DFT results

crystal; symmetry; case; theory; constant-volume heat capacity CV at 298 K (MLIP, harmonic approximation) [J/(mol K)]
WSnSr₂O₆; R3̄; -; PET-MAD, harmonic, at constant volume, on a structure that the potential relaxed and DFT didn't; 200
BaLiO₃; P1̄; -; a learned potential, harmonic, at constant volume, without any electrons' part, on a structure that the potential relaxed and DFT didn't; 102.5
In₂Au₃La; P6₃/mmc; -; a learned potential, harmonic, at constant volume, without any electrons' part, on a structure that the potential relaxed and DFT didn't; 147.0
Ti5Si2O; C2/m; -; PET-MAD, harmonic, at constant volume, on a structure that the potential relaxed and DFT didn't; 169.6
Sr₃O₆S; P1̄; -; PET-MAD, harmonic, at constant volume, on a structure that the potential relaxed and DFT didn't; 191
magnesium hexafluorosilicate (MgSiF₆); R3̄; -; a learned potential, harmonic, at constant volume, without any electrons' part, on a structure that the potential relaxed and DFT didn't; 144.0
Y2NbO5; C2/m; -; PET-MAD, harmonic, at constant volume, on a structure that the potential relaxed and DFT didn't; 158.4
LaNiInRuO6; P-1; -; PET-OMat, harmonic, at constant volume, on a structure that the potential relaxed and DFT didn't; 204
MgYLaO₄; Pnma; -; PET-MAD, harmonic, at constant volume, on a structure that the potential relaxed and DFT didn't; 142.8
Sn₂BaO₅; Pbam; -; PET-MAD, harmonic, at constant volume, on a structure that the potential relaxed and DFT didn't; 157.6
TcNiSi2; Ibam; -; PET-MAD, harmonic, at constant volume, on a structure that the potential relaxed and DFT didn't; 86.8
BiRh; P2₁3; -; PET-OMat, harmonic, at constant volume, on a structure that the potential relaxed and DFT didn't; 49.0
NiTa₇Si₄; Amm2; -; a learned potential, harmonic, at constant volume, without any electrons' part, on a structure that the potential relaxed and DFT didn't; 268
Li2TiS3; R-3; -; PET-MAD, harmonic, at constant volume, on a structure that the potential relaxed and DFT didn't; 133.2
ordered Mg₀.₅Zn₀.₅Be₂N₂; P2/m; element: Zn; a learned potential, harmonic, at constant volume, without any electrons' part, on a structure that the potential relaxed and DFT didn't; 73.0
Zn₃RhSb₃; P2₁/m; -; PET-MAD, harmonic, at constant volume, on a structure that the potential relaxed and DFT didn't; 169.4